With r²SCAN+rVV10, we obtain for CdGa4Sb4Se [R3m] (at 300 K) a frequency ω at which the normalized cumulative κ$_L$ reaches 50% of 40 cm-1 and a frequency ω at which the normalized cumulative κ$_L$ reaches 90% of 81 cm-1.
With DFT-r2SCAN, we obtain for tetragonal YSc(AsO$_4$)$_2$ [I$\bar{4}$m2, tetragonal] (T = 600 K) a frequency ω at which the normalized cumulative κ$_L$ reaches 50% of 79 cm-1 and a frequency ω at which the normalized cumulative κ$_L$ reaches 90% of 232 cm-1.
Calculations on monoclinic Cr$_3$(PO$_4$)$_2$ [P2$_1$/c, monoclinic] (T = 300 K) with r²SCAN+U yield a frequency ω at which the normalized cumulative κ$_L$ reaches 50% of 71 cm-1 and a frequency ω at which the normalized cumulative κ$_L$ reaches 90% of 184 cm-1.
Calculations on fergusonite YNbO4 [C2/c] (at 300 K) with DFT-r2SCAN yield a frequency ω at which the normalized cumulative κ$_L$ reaches 50% of 82 cm-1 and a frequency ω at which the normalized cumulative κ$_L$ reaches 90% of 294 cm-1.
Calculations on Ba2FeSbO6 [Fm-3m] (at 300 K) with r²SCAN+U yield a frequency ω at which the normalized cumulative κ$_L$ reaches 50% of 78 cm-1 and a frequency ω at which the normalized cumulative κ$_L$ reaches 90% of 237 cm-1.
With r²SCAN+U, we obtain for trigonal BiCoTeO$_6$ [P$\bar{3}$1c, trigonal] (T = 600 K) a frequency ω at which the normalized cumulative κ$_L$ reaches 50% of 72 cm-1 and a frequency ω at which the normalized cumulative κ$_L$ reaches 90% of 316 cm-1.
Calculations on monoclinic CrGeS$_3$ [P2$_1$/m, monoclinic] (T = 600 K) with r²SCAN+rVV10 yield a frequency ω at which the normalized cumulative κ$_L$ reaches 50% of 71 cm-1 and a frequency ω at which the normalized cumulative κ$_L$ reaches 90% of 152 cm-1.
With r²SCAN+U, we obtain for tetragonal MgCoGaO$_4$ [P4$_1$22, tetragonal] (T = 300 K) a frequency ω at which the normalized cumulative κ$_L$ reaches 50% of 91 cm-1 and a frequency ω at which the normalized cumulative κ$_L$ reaches 90% of 177 cm-1.
Calculations on monoclinic TiVO$_4$ [C2/m, monoclinic] (T = 600 K) with r²SCAN+U yield a frequency ω at which the normalized cumulative κ$_L$ reaches 50% of 82 cm-1 and a frequency ω at which the normalized cumulative κ$_L$ reaches 90% of 378 cm-1.
Calculations on monoclinic Rb$_5$LiNiSi$_2$O$_8$ [C2/c, monoclinic] (T = 300 K) with r²SCAN+U yield a frequency ω at which the normalized cumulative κ$_L$ reaches 50% of 74 cm-1 and a frequency ω at which the normalized cumulative κ$_L$ reaches 90% of 433 cm-1.
With DFT-r2SCAN, we obtain for MgBeS2 [I-42d] (at 600 K) a frequency ω at which the normalized cumulative κ$_L$ reaches 50% of 87 cm-1 and a frequency ω at which the normalized cumulative κ$_L$ reaches 90% of 234 cm-1.
With r²SCAN+rVV10, we obtain for In4Te3 [Pnnm] (at 300 K) a frequency ω at which the normalized cumulative κ$_L$ reaches 50% of 19 cm-1 and a frequency ω at which the normalized cumulative κ$_L$ reaches 90% of 55 cm-1.
With DFT-r2SCAN, we obtain for orthorhombic CaZnGeO$_4$ [Cmcm, orthorhombic] (T = 600 K) a frequency ω at which the normalized cumulative κ$_L$ reaches 50% of 72 cm-1 and a frequency ω at which the normalized cumulative κ$_L$ reaches 90% of 204 cm-1.
Calculations on Ca2ZrS4 [Pbam] (at 300 K) with DFT-r2SCAN yield a frequency ω at which the normalized cumulative κ$_L$ reaches 50% of 59 cm-1 and a frequency ω at which the normalized cumulative κ$_L$ reaches 90% of 186 cm-1.
Calculations on perovskite ErCrO$_3$ (T = 600 K) with r²SCAN+U yield a frequency ω at which the normalized cumulative κ$_L$ reaches 50% of 64 cm-1 and a frequency ω at which the normalized cumulative κ$_L$ reaches 90% of 274 cm-1.
Calculations on Sr2CaIrO6 [P21/c] (at 600 K) with DFT-r2SCAN yield a frequency ω at which the normalized cumulative κ$_L$ reaches 50% of 55 cm-1 and a frequency ω at which the normalized cumulative κ$_L$ reaches 90% of 136 cm-1.
With DFT-r2SCAN, we obtain for gamma-BiB$_3$O$_6$ (T = 300 K) a frequency ω at which the normalized cumulative κ$_L$ reaches 50% of 75 cm-1 and a frequency ω at which the normalized cumulative κ$_L$ reaches 90% of 517 cm-1.
Calculations on orthorhombic KFe$_2$S$_3$ [Cmcm, orthorhombic] (T = 300 K) with DFT-r2SCAN yield a frequency ω at which the normalized cumulative κ$_L$ reaches 50% of 75 cm-1 and a frequency ω at which the normalized cumulative κ$_L$ reaches 90% of 197 cm-1.
With DFT-r2SCAN, we obtain for tetragonal Zn$_2$OSe [I$\bar{4}$2d, tetragonal] (T = 300 K) a frequency ω at which the normalized cumulative κ$_L$ reaches 50% of 49 cm-1 and a frequency ω at which the normalized cumulative κ$_L$ reaches 90% of 112 cm-1.
With DFT-r2SCAN, we obtain for Ba2NbWN5 [Cmc21] (at 600 K) a frequency ω at which the normalized cumulative κ$_L$ reaches 50% of 56 cm-1 and a frequency ω at which the normalized cumulative κ$_L$ reaches 90% of 275 cm-1.
With r²SCAN+rVV10, we obtain for tetragonal CoCrS$_2$ [P$\bar{4}$m2, tetragonal] (T = 300 K) a frequency ω at which the normalized cumulative κ$_L$ reaches 50% of 55 cm-1 and a frequency ω at which the normalized cumulative κ$_L$ reaches 90% of 130 cm-1.
Calculations on cubic Co$_2$PtS$_4$ [Fd$\bar{3}$m, cubic] (T = 600 K) with DFT-r2SCAN yield a frequency ω at which the normalized cumulative κ$_L$ reaches 50% of 54 cm-1 and a frequency ω at which the normalized cumulative κ$_L$ reaches 90% of 195 cm-1.
With DFT-r2SCAN, we obtain for cubic Mg$_3$NF$_3$ [Pm$\bar{3}$m, cubic] (T = 300 K) a frequency ω at which the normalized cumulative κ$_L$ reaches 50% of 113 cm-1 and a frequency ω at which the normalized cumulative κ$_L$ reaches 90% of 268 cm-1.
With r²SCAN+U, we obtain for monoclinic LiVP$_2$O$_7$ [P2$_1$, monoclinic] (T = 300 K) a frequency ω at which the normalized cumulative κ$_L$ reaches 50% of 62 cm-1 and a frequency ω at which the normalized cumulative κ$_L$ reaches 90% of 159 cm-1.